Calculated properties

[r2SCAN+rVV10] C3H3N5O4 [No. 14]: electron density of states mass = 8.9 m_e, effective density of conduction states at 300 K = 6.6e+20 per cm³, distance to the next conduction band = 0.00 eV, hole mass = 7.1 m_e, hole density of states mass = 9.5 m_e, effective density of valence states at 300 K = 7.3e+20 per cm³
[DFT (r2SCAN)] Na2MgCdF6 [No. 14]: electron density of states mass = 0.58 m_e, effective density of conduction states at 300 K = 1.1e+19 per cm³, distance to the next conduction band = 1.77 eV, hole mass = 16 m_e, hole density of states mass = 19 m_e, effective density of valence states at 300 K = 2.1e+21 per cm³
[DFT (r2SCAN)] Na2Si3P3 [No. 12]: electron density of states mass = 2.8 m_e, effective density of conduction states at 300 K = 1.1e+20 per cm³, distance to the next conduction band = 0.01 eV, hole mass = 0.73 m_e, hole density of states mass = 2.6 m_e, effective density of valence states at 300 K = 1.1e+20 per cm³
[r2SCAN+rVV10] C10H14N4S2 [No. 14]: electron density of states mass = 2.8 m_e, effective density of conduction states at 300 K = 1.1e+20 per cm³, distance to the next conduction band = 0.00 eV, hole mass = 2.7 m_e, hole density of states mass = 3.9 m_e, effective density of valence states at 300 K = 2e+20 per cm³
[r2SCAN+U] HgCoNpO6 [No. 163]: electron density of states mass = 16 m_e, effective density of conduction states at 300 K = 1.6e+21 per cm³, distance to the next conduction band = 0.00 eV, hole mass = 1.8 m_e, hole density of states mass = 3.1 m_e, effective density of valence states at 300 K = 1.4e+20 per cm³
[r2SCAN+rVV10] Rb2SmHoSe4 [No. 10]: electron density of states mass = 1.1 m_e, effective density of conduction states at 300 K = 2.9e+19 per cm³, distance to the next conduction band = 0.02 eV, hole mass = 0.71 m_e, hole density of states mass = 1.4 m_e, effective density of valence states at 300 K = 4.2e+19 per cm³
[r2SCAN+rVV10] C22H14Br2F4N6O2Zn [No. 5]: electron density of states mass = 8.7 m_e, effective density of conduction states at 300 K = 6.5e+20 per cm³, distance to the next conduction band = 0.06 eV, hole mass = 13 m_e, hole density of states mass = 12 m_e, effective density of valence states at 300 K = 1.1e+21 per cm³
[r2SCAN+U] TiV3O9 [No. 9]: electron density of states mass = 0.72 m_e, effective density of conduction states at 300 K = 1.5e+19 per cm³, distance to the next conduction band of its spin = 0.54 eV, distance to the conduction bottom of the other spin = 0.28 eV, hole mass = 6.3 m_e, hole density of states mass = 6.0 m_e